Y₂Pt₂In₃ in C2/m
functional: DFT (r2SCAN)
unit-cell volume (Z = 2): 310.1 Å³

LaBN₂ in R3̄c
functional: DFT (r2SCAN)
unit-cell volume (hexagonal axes): 938.9 Å³
number of atoms in the cell: 72
volume per atom: 13.04 Å³